Simulation summary

Formula & Space group & Theory & Remark & Result \\
\hline
RbGaCrO₄ & Imm2, No. 44 & PBE+U & another spin order may be lower & magnetic moment 2.00 μB/formula unit \\
NaCdBS3 & Cc & r²SCAN & - & magnetic moment 0.00 μB per formula unit \\
Sr3Au2O4 & P4/nmm & r²SCAN & - & net moment m per formula unit 0.00 μ_B \\
MnSi₂ & I4/mmm, No. 139 & LDA & other calculations of this phase find no net moment & net moment m per formula unit 0.86 μ_B \\
CrGa₂S₄ & P-3m1, No. 164 & HSE06 & another spin order may be lower & magnetic moment per formula unit 3.97 μB \\
Eu3AsBr3 & I4132 & PBE+U & another spin order may be lower & magnetic moment 21.0 μB per formula unit \\
HfNb4GeB2 & I4/mcm & r²SCAN & - & net moment m per formula unit 0.00 μ_B \\
Ba2BiGaO6 & Fm-3m & r²SCAN & - & net magnetic moment 0.00 μB per formula unit \\
UPS & I4/mmm & r2SCAN+rVV10 & the magnetic order is undecided & net magnetic moment 2.39 μB per formula unit \\
Fe2CoGe & F-43m & r²SCAN & - & magnetic moment per formula unit 5.78 μB \\
CuAl₅ & P4/mmm, No. 123 & r²SCAN & - & net moment per formula unit 0.00 μB \\
Na₃VS₄ & I-43m, No. 217 & r2SCAN+rVV10 & - & magnetic moment 0.00 μB/formula unit \\
Sr₃Al₂Ge₃O₁₂ & Ia-3d, No. 230 & HSE06 & - & total magnetic moment per formula unit 0.00 μB \\
LaWN3 & Pnma & r²SCAN & - & magnetic moment per formula unit 0.00 μB \\
Fe2Pd8Al & C2/m & GAM & - & magnetic moment 8.11 μB/formula unit \\
Ac(CN₂)Cl & P2₁/m, No. 11 & r²SCAN & - & magnetic moment per formula unit 0.00 μB \\
MgTe₂ & Pbca, No. 61 & r2SCAN+rVV10 & - & total spin moment per formula unit 0.00 μB \\
Y36Mo5TeO72 & P-1 & r²SCAN & - & net magnetic moment 0.00 μB/formula unit \\
NbSiO₄ & Amm2, No. 38 & r²SCAN & - & total magnetic moment 0.00 μB/formula unit \\
thortveitite-type Cu₂P₂O₇ & - & LDA+U & other calculations of this phase find no net moment & total magnetic moment 2.00 μB/formula unit \\
Li₂Fe₃TeO₈ & P6₃mc, No. 186 & r²SCAN & doubtful: the cell isn't fully relaxed; another spin order may be lower & total magnetic moment 14.0 μB/formula unit \\
scheelite-type EuWO₄ & - & B3LYP & - & magnetic moment 7.00 μB/formula unit \\
MnV3F14 & C2/m & PBE+U & another spin order may be lower & net moment 4.00 μB/formula unit \\
Sc₃AlN₄ & P3m1, No. 156 & r²SCAN & the magnetic order is undecided & net magnetic moment 0.05 μB/formula unit \\